{"compound": "KNaFeF4", "space_group": "Fmm2", "method": "PBEsol+U", "total spin moment [μB per formula unit]": 0.00}
{"compound": "In2Ti2O7", "space_group": "Fd-3m", "method": "r2SCAN", "magnetic moment per formula unit [μB]": 0.00}
{"compound": "rhombohedral AgBiTe3", "space_group": "R-3m", "method": "r2SCAN+D4", "total moment μ_tot [μB per formula unit]": 0.00}
{"compound": "cubic GdP", "space_group": "Fm-3m", "method": "LDA (VWN)", "remark": "other calculations of this phase find no net moment", "total magnetic moment [μB/formula unit]": 6.98}
{"compound": "cubic Cs2AgLuCl6", "space_group": "Fm-3m", "method": "r2SCAN", "magnetic moment per formula unit [μB]": 0.00}
{"compound": "NaSr2IO6", "space_group": "P21/c", "method": "r2SCAN", "total spin moment [μB/formula unit]": 0.00}
{"compound": "monoclinic Ag2Pd2Ni", "space_group": "P2/m", "method": "LDA", "remark": "another spin order may be lower", "magnetic moment [μB per formula unit]": 0.62}
{"compound": "tetragonal AgThNSe", "space_group": "P4/nmm", "method": "HSEsol", "total spin moment per formula unit [μB]": 0.00}
{"compound": "tetragonal Fe12Pt3Pd", "space_group": "I4/mmm", "method": "r2SCAN", "remark": "another spin order may be lower", "magnetic moment per formula unit [μB]": 36.25}
{"compound": "monoclinic Ir2NbMoO8", "space_group": "Pm", "method": "r2SCAN", "remark": "doubtful; another spin order may be lower", "magnetic moment per formula unit [μB]": 0.99}
{"compound": "orthorhombic La3AlSn3", "space_group": "Cmcm", "method": "r2SCAN", "remark": "the magnetic order is undecided", "magnetic moment [μB/formula unit]": 0.53}
{"compound": "trigonal ZnAlON", "space_group": "P3m1", "method": "r2SCAN+rVV10", "magnetic moment [μB per formula unit]": 0.00}
{"compound": "monoclinic Ta2CrS6", "space_group": "C2/m", "method": "HSE06+D3(BJ)", "total magnetic moment [μB/formula unit]": 2.56}
{"compound": "monoclinic RbSbS3", "space_group": "P21", "method": "HSEsol", "magnetic moment [μB per formula unit]": 0.00}
{"compound": "rhombohedral La2FeAlO6", "space_group": "R-3", "method": "r2SCAN+U", "total spin moment [μB per formula unit]": 0.00}
{"compound": "Sr2P2Se6", "space_group": "P21/c", "method": "r2SCAN+rVV10", "total magnetic moment per formula unit [μB]": 0.00}